First-principles data

YC (space group I4/mmm) was studied in r2SCAN+rVV10, where its unit cell volume equals 281.0 Å³, its number of formula units Z equals 8 and its volume per atom equals 17.56 Å³.